Calculated properties

When TiNbFe4 (space group P-3m1) is calculated with r²SCAN, the unit cell volume is 162.4 Å³ and the number of formula units Z is 2.
We ran PET-OMAD-S (machine-learned potential) on zinc-blende SiGe (space group F-43m) and found that its unit cell volume is 169.7 Å³, its number of atoms in the cell is 8 and its volume per atom is 21.21 Å³.
When Au4PdIn2Sn (space group Pmm2) is calculated with GGA-PBEsol, the unit cell volume (Z = 1) is 156.1 Å³ and the volume per atom is 19.51 Å³.
When Sr2TiZnO6 (space group P4/mmm) is calculated with MACE-MPA-0 (machine-learned potential), the unit cell volume (10 atoms) is 125.1 Å³.
We ran r2SCAN+rVV10 on NiAuBi3 (space group P21/m) and found that its unit cell volume (10 atoms) is 244.0 Å³ and its volume per atom is 24.40 Å³.
We ran PET-OMat-S (machine-learned potential) on CuAu2In3 (space group P3m1) (remark: doubtful: it relaxed to a cell whose proportions differ from the given one's by over 8%) and found that its unit cell volume (Z = 1) is 135.1 Å³.
When CaHf2Pd3 (space group P4/mmm) is calculated with r²SCAN, the unit cell volume (6 atoms) is 118.4 Å³.
When MnGa4 (space group Im-3m) is calculated with GGA-PBEsol, the unit cell volume is 169.6 Å³ and the number of atoms in the cell is 10.
We ran GGA-PBEsol on anti-Th3P4-type La4Sb3 and found that its unit cell volume is 875.8 Å³ and its number of formula units Z is 4.
When Pr4Zn2P2O5 (space group Cmce) is calculated with r²SCAN, the unit cell volume is 896.5 Å³ and the number of formula units Z is 4.
We ran r²SCAN on Ta4NbMo2 (space group Cmmm) and found that its unit cell volume (14 atoms) is 248.8 Å³.
We ran MACE-MPA-0 (machine-learned potential) on TaMo2Cu6Al3 (space group Cmmm) and found that its unit cell volume is 320.7 Å³ and its number of formula units Z is 2.
We ran r2SCAN+rVV10 on Cu2AuF8 (space group C2/m) and found that its unit cell volume is 286.9 Å³, its number of formula units Z is 2 and its volume per atom is 13.04 Å³.
When Hf2TaAlC4 (space group Pmmm) is calculated with LDA, the unit cell volume is 89.35 Å³ and the number of formula units Z is 1.
We ran r²SCAN on Rb2KAlF6 (space group Fm-3m) and found that its unit cell volume is 647.6 Å³ and its number of formula units Z is 4.
When Au2SiBi2 (space group P21/m) is calculated with GGA-PBEsol, the unit cell volume (10 atoms) is 241.5 Å³ and the volume per atom is 24.15 Å³.
We ran vdW-DF3-opt1 on Sc2RhCu (space group Fm-3m) and found that its unit cell volume (16 atoms) is 262.1 Å³ and its volume per atom is 16.38 Å³.
We ran AM05 on tetragonal CsAuI3 perovskite and found that its unit cell volume (Z = 4) is 851.4 Å³ and its volume per atom is 42.57 Å³.
We ran GGA-PBEsol on Cs2PbGeBr6 (space group Fm-3m) and found that its unit cell volume is 1456 Å³ and its number of formula units Z is 4.
When Ir6Sn5B2 (space group P-62m) is calculated with r²SCAN, the unit cell volume is 214.6 Å³ and the number of formula units Z is 1.
We ran HSE03+SOC on HfTiCSb (space group P-6m2) and found that its unit cell volume is 127.8 Å³, its number of atoms in the cell is 8 and its volume per atom is 15.98 Å³.
When HfO2 (space group P42/nmc) is calculated with GGA-PBE, the unit cell volume is 66.93 Å³ and the number of atoms in the cell is 6.
We ran r2SCAN+rVV10 on Li17Mg5Pd7Ge7Te4 (space group R3m) and found that its unit cell volume (hexagonal axes) is 2006 Å³, its number of formula units Z is 3 and its volume per atom is 16.72 Å³.
We ran PBEsol+D3(BJ) on Cu2CdSnSe2Te2 (space group Fmm2) and found that its unit cell volume is 825.0 Å³, its number of formula units Z is 4 and its volume per atom is 25.78 Å³.
When SbB4As3O16 (space group R3) is calculated with r²SCAN, the unit cell volume (hexagonal axes, 72 atoms) is 1202 Å³.
When PtZnSi4N4 (space group P42/mcm) is calculated with GGA-PBEsol, the unit cell volume (20 atoms) is 581.2 Å³ and the volume per atom is 29.06 Å³.
We ran r²SCAN on Zn3Ga2Al (space group P63/mmc) and found that its unit cell volume is 187.0 Å³ and its number of formula units Z is 2.
We ran GGA-PBE on GeZn2O3 (space group P3m1) and found that its unit cell volume is 164.2 Å³ and its number of formula units Z is 2.
When K3TaS4 (space group I-43m) is calculated with PET-OMat-S (machine-learned potential), the unit cell volume is 486.2 Å³ and the number of atoms in the cell is 16.
We ran r2SCAN+rVV10 on Pd3VSe4 (space group P-43m) and found that its unit cell volume is 193.2 Å³ and its number of formula units Z is 1.
We ran PBE+D3 on GaAl2Sb3 (space group P3m1) and found that its unit cell volume is 178.3 Å³ and its number of formula units Z is 1.
When La10MgCd (space group I4/mmm) is calculated with MACE-MPA-0 (machine-learned potential), the unit cell volume (24 atoms) is 831.1 Å³ and the volume per atom is 34.63 Å³.